First-principles data

According to r2SCAN+rVV10, monoclinic UH2Br2 (C2/m, no. 12) has a me* along b of 2.8 m₀ and an effective mass mn* for electrons 2° away from the a axis of 4.0 m₀.
At the r2SCAN level, VNi2Ir8 (C2/m) shows a calculated energy band gap of 0.0 eV.
According to r2SCAN+rVV10, orthorhombic InSn2Se3 (Immm, no. 71) has a Vzz(In) of -0.87 ×10²¹ V/m², an EFG asymmetry (In) of 0.02, an unsigned quadrupole coupling constant (QCC) of In of 16.3 MHz, a highest In NQR frequency of 2.71 MHz, a Vzz(Sn) of -0.35 ×10²¹ V/m² and an EFG asymmetry (Sn) of 0.19.
At the r2SCAN level, tetragonal LiCuNp2O2Se2 (P-4m2, no. 115) shows an ab-plane effective electron mass of 3.2 m₀ and a me* along c of 3.1 m₀.
At the r2SCAN+U level, BaMo2(P2O7)2 (C2/c) (at 300 K) shows a 50% quantile of the κL-weighted phonon frequency distribution for a 100 nm grain size of 66 cm^-1 and a 90% quantile of the κL-weighted phonon frequency distribution for a 100 nm grain size of 231 cm^-1.
According to G0W0@r2SCAN, Ta4ReRu (Cmmm) (start: r²SCAN) has a τe at 2 eV (G₀W₀) of 11.0 fs, an electron inelastic mean free path λ at 2 eV in the G0W0 approximation of 4.6 nm, a G0W0 hole lifetime at 2 eV of 14.7 fs, a G0W0 hole inelastic mean free path at 2 eV of 4.5 nm and an electron inelastic mean free path λ at 5 eV in the G0W0 approximation of 0.9 nm.
At the r2SCAN shifted to the HSE06 gap + SOC level, rhombohedral RbAtBr2 (R-3m, no. 166) shows a long-wavelength index of refraction of 1.73, an ε∞ of 3.00, a n(589 nm) of 1.81, a static electronic birefringence of 0.529, a birefringence value (Δn) at λ = 589 nm of 0.649 and a direct absorption onset at α = 1 μm⁻¹ of 2.81 eV.
According to r2SCAN+rVV10, monoclinic PdGeSe3 (C2/m, no. 12) (T = 600 K) has a v_median of heat carriers along the axis of largest κ of 2.1 km/s and a median heat-carrier lifetime in the most thermally conductive direction of 6.3 ps.
At the r2SCAN level, orthorhombic Na3US4 (Cmmm, no. 65) shows an atomic volume of 23 Å³/atom.
At the r2SCAN level, Cs3CuSiTe4 (P21/c) shows a ρ of 4.31 g/cc, an energy above the lowest-energy combination of other phases of 78 meV/atom and an energy of cohesion of 2.94 eV atom⁻¹.
According to r2SCAN, tetragonal Lu2ScInO (P4/mmm, no. 123) has a lowest ω_opt(Γ) (< 0 if imaginary) of 114.4 cm^-1.
According to r2SCAN, cubic Li2IrIn (F-43m, no. 216) has an ε2 at 3 eV excluding the intraband (Drude) term of 7.3 and an ε2 at 5 eV excluding the intraband (Drude) term of 3.0.
According to r2SCAN, tetragonal VRhAl2 (P4/mmm, no. 123) has a resistivity × MFP, worst axis of 28.5 ×10⁻¹⁶ Ω m².
At the r2SCAN level, orthorhombic SmRhZn (Pnma, no. 62) (remark: metallic, and in good metals electrons carry most of the heat) shows an electron thermal conductivity ke at room temperature (WF law) of 24 W m⁻¹ K⁻¹, a bulk/shear modulus ratio of 3.38, a vl of 3.99 km/s, a transverse elastic wave velocity vt of 1.84 km/s, a Debye-averaged speed of sound of 2.07 km/s, a Debye temperature θD of 230 K and a minimum phonon thermal conductivity of 0.59 W m⁻¹ K⁻¹.
At the r2SCAN + SOC level, monoclinic La6Ga11TaO28 (C2, no. 5) shows a spin splitting ΔEVB of 26 meV and a conduction-electron spin splitting of 0.00 meV.
According to r2SCAN, tetragonal Y5Sc4Ir4 (I4/m, no. 87) has an avg. Bader vol. (Y) of 18.1 Å³, an avg. Bader vol. (Sc) of 13.5 Å³ and an avg. Bader vol. (Ir) of 37.6 Å³.
At the r2SCAN level, AgCuPO4 (Pbca) shows a m*_DOS (electrons) of 21 m₀, a conduction-band effective DOS at room temperature of 2.4e+21 per cm³, a separation between the lowest conduction band and the next one of the same spin of 0.00 eV, a hole effective mass of 6.4 m₀, a density-of-states mass md* for holes of 9.2 m₀ and a NV (300 K) of 7e+20 per cm³.
At the MS-B86bl level, trigonal Co2BiCu2In (P3m1, no. 156) (remark: doubtful: it includes the strain energy of another functional's geometry) shows an E_f of 0.3 eV atom⁻¹.
At the HSE06 + SOC level, ZrCuSiAs-type LaZnAsO shows a S (undoped, τ ∝ 1/DOS, 600 K) of -880 uV/K and a S (undoped, τ ∝ 1/DOS, 900 K) of -619 uV/K.
According to r2SCAN, rhombohedral TlPb4Sb3O13 (R3m, no. 160) has an atomic volume of 15 Å³/atom.
At the r2SCAN level, the (10-11) surface of Er2Rh3Si (R-3m) (ending in Rh over Er and, on the other side, ending in Er over Rh2Si) shows an average surface energy of 1.83 J m⁻² and a directionally averaged mean tensile surface stress f of 3.0 N/m.
At the r2SCAN+rVV10 level, the skutterudite IrAs3 (100)/tetragonal LaCuOSe (100) interface shows a separation work of 0.80 J m⁻², a shortest nearest-neighbor distance across the interface of 1.90 Å and a dipole potential step across the interface of 1.37 eV.
According to r2SCAN, orthorhombic LiCu2F5 (Cmcm, no. 63) has a bulk elastic modulus of 66 GPa.
According to r2SCAN, Zr3Ta (Pmmn) has a Zr 4d partial density of states at the Fermi level per eV per Zr atom of 0.70 and a Ta 5d partial density of states at the Fermi level per eV per Ta atom of 0.90.